Q: What does r2SCAN shifted to the HSE06 gap give for Ba3MgSn2 (space group Ibam)?
A: The refractive index n (λ → ∞) is 3.96, the high-frequency dielectric constant is 15.7, the real part of the complex refractive index at 589 nm is 3.59, the zero-frequency electronic birefringence Δn(0) is 0.435, the birefringence at a wavelength of 589 nm is 0.569 and the energy at which direct absorption first reaches 1 per micrometre is 0.80 eV.

Task: estimate the r2SCAN shifted to the HSE06 gap + spin-orbit coupling result for Sr₃Sc₂Bi₄ intermetallic (space group C2/m).
Answer: refractive index n (λ → ∞) 3.57, high-frequency dielectric constant 12.7, real part of the complex refractive index at 589 nm 3.51, zero-frequency electronic birefringence Δn(0) 0.483, birefringence at a wavelength of 589 nm 0.484 and energy at which direct absorption first reaches 1 per micrometre 0.90 eV